With vdW-DF2, we obtain for MgTaPt<sub>6</sub> (space group Cmmm) a unit-cell volume (Z = 2) of 276.7 Å³. Calculations on Ti<sub>2</sub>GeO<sub>3</sub> (space group P4/mmm) with r2SCAN+U yield a volume of the unit cell (Z = 1) of 77.58 Å³. Calculations on Ti<sub>3</sub>Rh (space group Pm-3m) with HSE06 yield a unit cell volume (Z = 1) of 63.37 Å³. With r2SCAN+rVV10, we obtain for CrBi<sub>3</sub>As (space group Cc) a unit cell volume of 577.0 Å³, a number of atoms in the cell of 20 and a volume per atom of 28.85 Å³. Calculations on Ti<sub>6</sub>RuFe (space group I4/mmm) with r²SCAN yield a cell volume V (Z = 2) of 245.7 Å³ and a volume per atom of 15.36 Å³. Calculations on CaCl2-type CaBr<sub>2</sub> (space group Pnnm) with revPBE+D3 yield a volume of the conventional unit cell of 190.7 Å³ and a number of atoms in the cell of 6. With PET-MAD-S 1.6+D3(BJ) (machine-learned potential), we obtain for CsRbI<sub>2</sub> (space group P4/mmm) a unit cell volume of 177.9 Å³ and a number of formula units Z of 1. Calculations on NiPt (space group R-3m) with AM05 yield a conventional cell volume (hexagonal axes, Z = 3) of 77.50 Å³. With r²SCAN, we obtain for Fe2Si3 (space group P-4c2) a volume of the conventional unit cell of 233.2 Å³ and a number of formula units Z of 4. Calculations on KNaNi<sub>2</sub>O<sub>4</sub> (space group P1) with HSE06 yield a unit-cell volume of 331.0 Å³ and a number of formula units Z of 3. With r2SCAN+U+rVV10, we obtain for CdCl2-type MnCl<sub>2</sub> a conventional cell volume (hexagonal axes, 9 atoms) of 205.7 Å³. With r2SCAN0, we obtain for NaAu<sub>2</sub>AlF<sub>6</sub> (space group R-3) a unit-cell volume (hexagonal axes) of 378.0 Å³, a number of formula units Z of 3 and a volume per atom of 12.60 Å³. Calculations on In<sub>3</sub>GaP<sub>2</sub>As<sub>2</sub> (space group Pm) with GGA-PBEsol yield a unit cell volume of 202.3 Å³ and a number of formula units Z of 1. Calculations on Ba<sub>2</sub>LaSbO<sub>6</sub> (space group R-3) with rSCAN yield a volume of the unit cell (hexagonal axes) of 481.7 Å³, a number of atoms in the cell of 30 and a volume per atom of 16.06 Å³. With r2SCAN+D3(BJ), we obtain for ZrSnPtTe<sub>6</sub> (space group Cm) a volume of the unit cell of 535.2 Å³ and a number of formula units Z of 2. With GGA-PBE, we obtain for MgBi2SnO6 (space group Cm) a unit-cell volume of 289.2 Å³ and a number of formula units Z of 2. Calculations on CaC<sub>2</sub> (space group C2/m) with r²SCAN yield a volume of the unit cell of 388.1 Å³ and a number of atoms in the cell of 24. With TM, we obtain for YCuIn (space group P-62m) a unit cell volume (Z = 3) of 183.9 Å³. Calculations on CuGaSTe (space group R3m) with rev-vdW-DF2 yield a volume of the unit cell (hexagonal axes, Z = 3) of 260.9 Å³. With MACE-MPA-0 (machine-learned potential), we obtain for Cu<sub>3</sub>AsSeS<sub>3</sub> (space group Aem2) a unit cell volume (32 atoms) of 621.5 Å³ and a volume per atom of 19.42 Å³. With r2SCAN+rVV10, we obtain for C<sub>17</sub>H<sub>14</sub>AgClN<sub>2</sub>O<sub>5</sub> (space group P2<sub>1</sub>/m) a volume of the conventional unit cell of 842.4 Å³ and a number of formula units Z of 2. Calculations on Au<sub>2</sub>ZnSiO<sub>4</sub> (space group I-4) with HSE06 yield a volume of the conventional unit cell (Z = 2) of 212.1 Å³ and a volume per atom of 13.26 Å³. With r²SCAN, we obtain for HfO<sub>2</sub> (space group Pbcn) a unit-cell volume (12 atoms) of 147.0 Å³. Calculations on CuHg<sub>2</sub>AlTe<sub>4</sub> (space group Cm) with HSE06 yield a conventional cell volume (Z = 2) of 501.9 Å³. With r²SCAN, we obtain for Ti<sub>5</sub>Mo<sub>3</sub> (space group Pmm2) a volume of the unit cell of 130.8 Å³, a number of formula units Z of 1 and a volume per atom of 16.35 Å³. Calculations on BaCaLa<sub>2</sub>Co (space group P4/mmm) with r²SCAN yield a conventional cell volume (Z = 1) of 183.5 Å³ and a volume per atom of 36.70 Å³. Calculations on NbSbO<sub>4</sub> (space group Pna2<sub>1</sub>) with r2SCAN+D4 yield a unit cell volume (Z = 4) of 322.6 Å³ and a volume per atom of 13.44 Å³. With GGA-PBE, we obtain for LaSn4 (space group Cmcm) a volume of the conventional unit cell (Z = 4) of 579.6 Å³. With r2SCAN+rVV10, we obtain for KAuH2 (space group I4/mcm) a unit cell volume of 260.2 Å³ and a number of formula units Z of 4. Calculations on Au (space group I4/mmm) with r²SCAN yield a volume of the conventional unit cell of 35.52 Å³ and a number of atoms in the cell of 2. With PET-OMAD-S (machine-learned potential), we obtain for YSc2In3N6 (space group P3m1) a unit-cell volume (12 atoms) of 148.4 Å³ and a volume per atom of 12.36 Å³. With r²SCAN, we obtain for cubic ZrO<sub>2</sub> a volume of the unit cell of 131.9 Å³ and a number of formula units Z of 4.